{"compound": "monoclinic ordered In0.125Ga0.875N", "space_group": "#8", "method": "r²SCAN", "temperature derivative of the energy gap at 300 K [meV/K]": -0.34, "band gap ZPR [meV]": -218, "Eg(300 K) − Eg(static lattice) [meV]": -273, "Eg(300 K) − Eg(0 K) [meV]": -55, "average electronic dielectric constant": 5.70}
{"compound": "rhombohedral perovskite BiAlO3", "method": "r²SCAN", "electron-phonon contribution to the band gap temperature coefficient at 300 K (fixed lattice) [meV/K]": -0.67, "zero-point vibrational correction to the bandgap without lattice expansion [meV]": -388, "electron-phonon renormalization of the band gap at 300 K (fixed lattice) [meV]": -507}
{"compound": "monoclinic YSc3O6", "space_group": "#11", "method": "r²SCAN", "implicit (volume expansion) part of the temperature derivative of the energy gap at 300 K [meV/K]": 0.03, "lattice expansion contribution to the zero-point renormalization of the band gap [meV]": 6, "thermal expansion contribution to the band gap renormalization at 300 K (including zero-point expansion) [meV]": 12}
{"compound": "ceria (CeO2)", "space_group": "Fm-3m", "method": "r²SCAN", "implicit (volume expansion) part of the temperature derivative of the energy gap at 300 K [meV/K]": -0.12, "lattice expansion contribution to the zero-point renormalization of the band gap [meV]": -25, "thermal expansion contribution to the band gap renormalization at 300 K (including zero-point expansion) [meV]": -47}
{"compound": "Cd3ZnS4", "space_group": "P-43m", "method": "r²SCAN", "electron-phonon contribution to the band gap temperature coefficient at 300 K (fixed lattice) [meV/K]": -0.36, "zero-point vibrational correction to the bandgap without lattice expansion [meV]": -91, "electron-phonon renormalization of the band gap at 300 K (fixed lattice) [meV]": -165}
{"compound": "wurtzite CdTe", "space_group": "P63mc", "method": "r²SCAN", "electron-phonon contribution to the band gap temperature coefficient at 300 K (fixed lattice) [meV/K]": -0.34, "zero-point vibrational correction to the bandgap without lattice expansion [meV]": -34, "electron-phonon renormalization of the band gap at 300 K (fixed lattice) [meV]": -121}
{"compound": "monoclinic GaAl2As3", "space_group": "#9", "method": "r²SCAN", "temperature derivative of the energy gap at 300 K [meV/K]": -0.36, "band gap ZPR [meV]": -61, "Eg(300 K) − Eg(static lattice) [meV]": -134, "Eg(300 K) − Eg(0 K) [meV]": -73, "average electronic dielectric constant": 9.20}
{"compound": "chalcopyrite MgGeAs2", "method": "r²SCAN", "temperature derivative of the energy gap at 300 K [meV/K]": -0.48, "band gap ZPR [meV]": -75, "Eg(300 K) − Eg(static lattice) [meV]": -174, "Eg(300 K) − Eg(0 K) [meV]": -99, "average electronic dielectric constant": 10.00}
{"compound": "orthorhombic CaSnO3", "space_group": "#63", "method": "r²SCAN", "electron-phonon contribution to the band gap temperature coefficient at 300 K (fixed lattice) [meV/K]": -0.77, "zero-point vibrational correction to the bandgap without lattice expansion [meV]": -504, "electron-phonon renormalization of the band gap at 300 K (fixed lattice) [meV]": -624}